Simulation summary

Crystal & Space group & Functional & Result \\
\hline
tetragonal AgZnVO₄ & I4̄ & r²SCAN & volume of the conventional unit cell 213.4 Å³; number of formula units Z 2; volume per atom 15.24 Å³ \\
Lu3BN & R-3m & r²SCAN & volume of the conventional unit cell (hexagonal axes, 30 atoms) 519.3 Å³ \\
tetragonal RuMoN & I4̄m2 & PBEsol & volume of the conventional unit cell (12 atoms) 138.5 Å³ \\
PaBO4 & I41/a & r²SCAN & volume of the conventional unit cell 239.5 Å³; number of atoms in the cell 24 \\
hexagonal Nb₄InB₂P & P6̄m2 & BEEF-vdW & volume of the conventional unit cell (Z = 1) 124.1 Å³; volume per atom 15.51 Å³ \\
monoclinic bismuth ferrite (BiFeO₃) & Cc & r2SCAN+U & volume of the conventional unit cell (20 atoms) 271.6 Å³ \\
tetragonal Mo₂Si & I4/mcm & revTPSS & volume of the conventional unit cell 171.4 Å³; number of atoms in the cell 12 \\
hexagonal Zr₄AgC₂Bi & P6̄m2 & vdW-DF-cx & volume of the conventional unit cell 141.8 Å³; number of formula units Z 1; volume per atom 17.73 Å³ \\
hcp technetium & - & B3LYP & volume of the conventional unit cell 28.98 Å³; number of atoms in the cell 2 \\
Sr2YAgSe4 & P2/m & PBEsol & volume of the conventional unit cell 210.2 Å³; number of atoms in the cell 8 \\
Cs2SeI6 & Fm-3m & N12 & volume of the conventional unit cell 1596 Å³; number of formula units Z 4 \\
orthorhombic Ga₃GeSbAs₂ & Imm2 & r2SCAN+rVV10 & volume of the conventional unit cell 676.2 Å³; number of formula units Z 4 \\